Computed values

Compound, Space group, Method, Reflectivity for light of wavelength 450 nm [%], Reflectivity for light of wavelength 550 nm [%], Reflectivity for light of wavelength 633 nm [%], Reflectivity for light of wavelength 650 nm [%]
Sc6CuZn5, "Cmmm, no. 65", r2SCAN, 45, 46, 47, 48
SrLa5N6, C2/m, r2SCAN, 21, 21, 21, 21
La5RuAg2, Pbam, r2SCAN, 48, 57, 58, 58
Ti4IrIn, C2/m, r2SCAN, 51, 55, 58, 58
V3C2, R-3c, r2SCAN, 54, 57, 57, 57
VFeRuAl, "F-43m, no. 216", r2SCAN, 69, 69, 65, 64
DyPt3B, "P4mm, no. 99", r2SCAN, 60, 62, 64, 63
ordered Zr0.75Ti0.25As0.5P0.5, "P3m1, no. 156", r2SCAN, 44, 48, 50, 50